Simulation summary

At the r2SCAN meta-GGA level, Ba2ZnSn3 (Pmm2) shows an energy above hull (E_hull) of 41 meV per atom, an E_coh of 3.18 eV/atom, a density of states at the Fermi level of 0.43 per eV per atom, an unrenormalised electronic heat capacity coefficient of 6.12 mJ/(mol K²), a mass density of 5.74 g/cm³ and an energy of formation including the spin-orbit interaction of -0.632 eV/atom.
According to r2SCAN meta-GGA, orthorhombic TiWRe (Cmcm) has an energy above hull (E_hull) of 0.0 meV per atom, an E_coh of 7.09 eV/atom, a density of states at the Fermi level of 0.39 per eV per atom, an unrenormalised electronic heat capacity coefficient of 2.76 mJ/(mol K²), a mass density of 15.06 g/cm³ and an energy of formation including the spin-orbit interaction of -0.339 eV/atom.
At the r2SCAN meta-GGA level, tetragonal Cu2AuGeSe4 (I-42m) shows an energy above hull (E_hull) of 50 meV per atom, an E_coh of 3.37 eV/atom, a density of states at the Fermi level of 0.62 per eV per atom, an unrenormalised electronic heat capacity coefficient of 11.68 mJ/(mol K²), a mass density of 6.63 g/cm³ and an energy of formation including the spin-orbit interaction of -0.217 eV/atom.
At the r2SCAN+rVV10 level, tetragonal LiBa2Pd4Bi3 (P-4m2) shows an energy above hull (E_hull) of 11 meV per atom, an E_coh of 3.84 eV/atom, a density of states at the Fermi level of 0.44 per eV per atom, an unrenormalised electronic heat capacity coefficient of 10.4 mJ/(mol K²), a mass density of 8.91 g/cm³ and an energy of formation including the spin-orbit interaction of -0.657 eV/atom.
At the r2SCAN meta-GGA level, orthorhombic Na2SrBiF8 (Pmmm) shows an energy above hull (E_hull) of 80 meV per atom, an E_coh of 4.07 eV/atom, a density of states at the Fermi level of 0.20 per eV per atom, an unrenormalised electronic heat capacity coefficient of 5.6 mJ/(mol K²), a mass density of 4.78 g/cm³ and an energy of formation including the spin-orbit interaction of -2.916 eV/atom.
According to r2SCAN meta-GGA, orthorhombic Zr3Al5 (Pmmm) has an energy above hull (E_hull) of 76 meV per atom, an E_coh of 4.89 eV/atom, a density of states at the Fermi level of 0.44 per eV per atom, an unrenormalised electronic heat capacity coefficient of 8.32 mJ/(mol K²) and a mass density of 4.63 g/cm³.
According to r2SCAN meta-GGA, Sc6CoTe2 (P-62m) has an energy above hull (E_hull) of 0.0 meV per atom, an E_coh of 4.41 eV/atom, a density of states at the Fermi level of 0.68 per eV per atom, an unrenormalised electronic heat capacity coefficient of 14.49 mJ/(mol K²), a mass density of 4.96 g/cm³ and an energy of formation including the spin-orbit interaction of -0.688 eV/atom.
At the r2SCAN meta-GGA level, orthorhombic La2Ni2Au (Cmmm) shows an energy above hull (E_hull) of 10 meV per atom, an E_coh of 4.64 eV/atom, a density of states at the Fermi level of 0.75 per eV per atom, an unrenormalised electronic heat capacity coefficient of 8.85 mJ/(mol K²), a mass density of 9.17 g/cm³ and an energy of formation including the spin-orbit interaction of -0.528 eV/atom.